## gadolinium plutonium selenide (GdPuSe$_{2}$) [#166]
r²SCAN+rVV10 results
density of states at the Fermi energy including spin-orbit interaction: 1.00 per eV per atom

## MnAsTe [#14]
r²SCAN results
density of states at the Fermi energy including spin-orbit interaction: 0.22 per eV per atom

## Ac3AgHg2 [Cmmm]
r²SCAN results
density of states at the Fermi energy including spin-orbit interaction: 0.70 per eV per atom

## BaSrPtZn intermetallic [#160]
r²SCAN+rVV10 results
density of states at the Fermi energy including spin-orbit interaction: 0.51 per eV per atom

## palladium hafnium telluride (PdHfTe$_{2}$) [#14]
r²SCAN+rVV10 results
density of states at the Fermi energy including spin-orbit interaction: 0.03 per eV per atom

## IrTeSe [P3m1]
r²SCAN+rVV10 results
density of states at the Fermi energy including spin-orbit interaction: 0.58 per eV per atom

## NbIrAl2 [P4/mmm]
r²SCAN results
density of states at the Fermi energy including spin-orbit interaction: 0.26 per eV per atom
cohesive energy including spin-orbit coupling: 5.68 eV per atom

## Ba2Pt6SiSb [C2/m]
r²SCAN results
density of states at the Fermi energy including spin-orbit interaction: 0.37 per eV per atom

## Nb2Ni2Pt [P4/mbm]
r²SCAN results
density of states at the Fermi energy including spin-orbit interaction: 0.69 per eV per atom
cohesive energy including spin-orbit coupling: 5.80 eV per atom

## Hf$_{2}$RhPt$_{5}$ intermetallic [#55]
r²SCAN results
density of states at the Fermi energy including spin-orbit interaction: 0.46 per eV per atom
cohesive energy including spin-orbit coupling: 6.48 eV per atom

## Ni$_{3}$Rh$_{4}$Ir$_{2}$ intermetallic [#12]
r²SCAN results
density of states at the Fermi energy including spin-orbit interaction: 1.17 per eV per atom
cohesive energy including spin-orbit coupling: 5.27 eV per atom

## In$_{7}$Sn$_{2}$Bi$_{3}$ intermetallic [#10]
r²SCAN+rVV10 results
density of states at the Fermi energy including spin-orbit interaction: 0.45 per eV per atom

## Hf$_{2}$CoIr intermetallic [#225]
r²SCAN results
density of states at the Fermi energy including spin-orbit interaction: 0.26 per eV per atom
cohesive energy including spin-orbit coupling: 6.52 eV per atom

## Ba$_{8}$PtAgAu$_{2}$ intermetallic [#10]
r²SCAN results
density of states at the Fermi energy including spin-orbit interaction: 0.78 per eV per atom

## Ta$_{3}$W intermetallic [#65]
r²SCAN results
density of states at the Fermi energy including spin-orbit interaction: 1.00 per eV per atom
cohesive energy including spin-orbit coupling: 7.56 eV per atom

## WFe$_{4}$Zn intermetallic [#216]
r²SCAN results
density of states at the Fermi energy including spin-orbit interaction: 0.57 per eV per atom
cohesive energy including spin-orbit coupling: 4.39 eV per atom

## Li$_{3}$Hg$_{2}$Tl intermetallic [#123]
r²SCAN results
density of states at the Fermi energy including spin-orbit interaction: 0.29 per eV per atom

## MgHfRuIr intermetallic [#216]
r²SCAN results
density of states at the Fermi energy including spin-orbit interaction: 0.60 per eV per atom
cohesive energy including spin-orbit coupling: 5.73 eV per atom

## palladium tin selenide (PdSn$_{4}$Se$_{3}$) [#6]
r²SCAN+rVV10 results
density of states at the Fermi energy including spin-orbit interaction: 0.19 per eV per atom

## Nb$_{3}$WCr$_{8}$ intermetallic [#156]
r²SCAN results
density of states at the Fermi energy including spin-orbit interaction: 0.95 per eV per atom
cohesive energy including spin-orbit coupling: 4.35 eV per atom

## W$_{2}$RhPt intermetallic [#123]
r²SCAN results
density of states at the Fermi energy including spin-orbit interaction: 0.60 per eV per atom
cohesive energy including spin-orbit coupling: 6.59 eV per atom

## Ca$_{5}$Sn$_{3}$ intermetallic [#193]
r²SCAN results
density of states at the Fermi energy including spin-orbit interaction: 0.77 per eV per atom

## AuZn3 [Pm-3n]
r²SCAN results
density of states at the Fermi energy including spin-orbit interaction: 0.24 per eV per atom

## AgAuSbTe3 [P21/m]
r²SCAN+rVV10 results
density of states at the Fermi energy including spin-orbit interaction: 0.38 per eV per atom